Calculated properties

MoNi₆Al intermetallic (P4/mmm) by DFT (r2SCAN) → energy above hull 24 meV/atom, cohesive energy 4.86 eV/atom, states at Fermi level 0.81 per eV per atom, unenhanced Sommerfeld coefficient 15.20 mJ/(mol K²), density 8.75 g/cm³
La5Ga2Sb (I4/mcm) by DFT (r2SCAN) → energy above hull 9 meV/atom, cohesive energy 4.25 eV/atom, states at Fermi level 0.77 per eV per atom, unenhanced Sommerfeld coefficient 14.48 mJ/(mol K²), density 6.41 g/cm³, formation energy with spin-orbit coupling -0.763 eV/atom